Q: What does r2SCAN meta-GGA give for Rb2In4O7 (space group P-31m)?
A: The volume of the unit cell is 203.6 Å³ and the number of formula units Z is 1.

Q: What does DFT (PBEsol) give for AuZn3 (space group Pm-3m)?
A: The volume of the unit cell (4 atoms) is 58.41 Å³.

Task: estimate the r2SCAN meta-GGA result for Sc2Cr4Si3C3 (space group C2/c).
Answer: volume of the unit cell 568.8 Å³, number of formula units Z 4 and volume per atom 11.85 Å³

Q: What does r2SCAN+rVV10 give for zirconia (ZrO2) (space group Fm-3m)?
A: The volume of the unit cell is 131.2 Å³ and the number of atoms in the cell is 12.

Q: What does DFT (PBEsol) give for Y2Ni4GaGe3 (space group P-4m2)?
A: The volume of the unit cell is 154.8 Å³ and the number of formula units Z is 1.

Q: What does HSE06 hybrid DFT give for TaTi2SiC4 (space group P3m1)?
A: The volume of the unit cell (Z = 1) is 100.7 Å³.

Q: What does r2SCAN meta-GGA give for CoNiAs2 (space group P-3m1)?
A: The volume of the unit cell is 55.12 Å³ and the number of formula units Z is 1.

Task: estimate the r2SCAN meta-GGA result for SrHf2S4 (space group Cmcm).
Answer: volume of the unit cell 592.2 Å³, number of atoms in the cell 28 and volume per atom 21.15 Å³

Q: What does DFT (PBE) give for defect chalcopyrite zinc indium telluride?
A: The volume of the unit cell (Z = 2) is 492.5 Å³.

Task: estimate the r2SCAN meta-GGA result for In3Al2N3P2 (space group Cm).
Answer: volume of the unit cell (20 atoms) 334.1 Å³

Task: estimate the WC result for RuCuAl3 (space group I4mm).
Answer: volume of the unit cell (Z = 2) 135.3 Å³ and volume per atom 13.53 Å³

Task: estimate the PET-OMat-S+D3(BJ) (machine-learned potential) result for alumina (Al2O3) (space group Pbcn).
Answer: volume of the unit cell (Z = 4) 168.0 Å³

Task: estimate the DFT (PBEsol) result for cubic gallium phosphide.
Answer: volume of the unit cell 160.8 Å³ and number of formula units Z 4

Task: estimate the DFT-LDA result for gallium nitride (GaN) (space group P6_3/mmc).
Answer: volume of the unit cell (Z = 2) 61.14 Å³

Task: estimate the r2SCAN+rVV10 result for Hg2WO4 (space group P2/c).
Answer: volume of the unit cell 261.7 Å³ and number of atoms in the cell 14

Q: What does MACE-MPA-0 (machine-learned potential) give for Lu2ZrInO (space group P4/mmm)?
A: The volume of the unit cell is 100.4 Å³, the number of formula units Z is 1 and the volume per atom is 20.08 Å³.

Task: estimate the PET-OMat-S (machine-learned potential) result for scandium(III) selenide (Sc2Se3) (space group R-3).
Answer: volume of the unit cell (hexagonal axes, Z = 6) 750.3 Å³

Q: What does PET-MAD-S 1.6 (machine-learned potential) give for FrAsN2 (space group Fd-3m)?
A: The volume of the unit cell (32 atoms) is 558.1 Å³.

Q: What does PBE+D3 give for thortveitite-type indium disilicate?
A: The volume of the unit cell is 271.2 Å³ and the number of formula units Z is 2.

Task: estimate the r2SCAN meta-GGA result for Y5Ge3 (space group P6_3/mcm).
Answer: volume of the unit cell 402.7 Å³ and number of atoms in the cell 16

Task: estimate the r2SCAN meta-GGA result for aluminum sulfide (Al2S3) (space group Imm2).
Answer: volume of the unit cell 218.2 Å³ and number of atoms in the cell 10

Task: estimate the HSE06 hybrid DFT result for K2SrPbI6 (space group Fm-3m).
Answer: volume of the unit cell (Z = 4) 2082 Å³

Q: What does r2SCAN meta-GGA give for Ru2Sn3 (space group I-42m)?
A: The volume of the unit cell is 465.8 Å³ and the number of formula units Z is 4.

Task: estimate the SG4 result for AuIrO2 (space group P6_3/mmc).
Answer: volume of the unit cell (Z = 2) 103.8 Å³ and volume per atom 12.98 Å³